GaP (100) (F$\bar{4}$3m)/CuCl (100) (F$\bar{4}$3m), lattice match 2 by r2SCAN+rVV10 → shortest interfacial contact distance 2.16 Å
Ag (111) (Fm$\bar{3}$m)/CuInTe$_{2}$ (110) (I$\bar{4}$2d) by r2SCAN+rVV10 → shortest interfacial contact distance 2.63 Å, interface dipole barrier 0.0298 eV
I-42d SiO2(101) on P63/mmc MoSe2(0001) by r2SCAN+rVV10 → shortest interfacial contact distance 2.38 Å
Al (110) (Fm$\bar{3}$m)/Ba$_{3}$As$_{14}$ (010) (P2$_{1}$/c) by r2SCAN+rVV10 → shortest interfacial contact distance 2.53 Å, interface dipole barrier -0.210 eV
Nb$_{2}$AlC (0001) (P6$_{3}$/mmc)/ZnSnF$_{6}$ (01$\bar{1}$2) (R$\bar{3}$) by r2SCAN+rVV10 → shortest interfacial contact distance 2.07 Å, interface dipole barrier -1.13 eV
SiO$_{2}$ (10$\bar{1}$0) (P3$_{2}$21)/Sr$_{3}$BiN (110) (Pm$\bar{3}$m) by r2SCAN+rVV10 → shortest interfacial contact distance 1.67 Å, interface dipole barrier 4.86 eV
K (100) (Im$\bar{3}$m)/BaZrN$_{2}$ (001) (P4/nmm) by r2SCAN+rVV10 → shortest interfacial contact distance 2.90 Å, interface dipole barrier 1.01 eV
Ti$_{5}$Te$_{4}$ (110) (I4/m)/HfO$_{2}$ (001) (P4$_{2}$/nmc) by r2SCAN+rVV10 → shortest interfacial contact distance 2.06 Å, interface dipole barrier -0.41 eV
YZn (110) (Pm$\bar{3}$m)/CuBSe$_{2}$ (110) (I$\bar{4}$2d) by r2SCAN+rVV10 → shortest interfacial contact distance 2.12 Å, interface dipole barrier -0.624 eV
Ru (10$\bar{1}$1) (P6$_{3}$/mmc)/ZnO (10$\bar{1}$0) (P6$_{3}$mc) by r2SCAN+rVV10 → shortest interfacial contact distance 2.19 Å, interface dipole barrier 0.40 eV
SiO$_{2}$ (101) (I$\bar{4}$2d)/TeO$_{2}$ (101) (P4$_{1}$2$_{1}$2) by r2SCAN+rVV10 → shortest interfacial contact distance 1.64 Å
P63/mmc Be(0001) on Fm-3m MgO(100) by r2SCAN+rVV10 → shortest interfacial contact distance 1.57 Å, interface dipole barrier 1.48 eV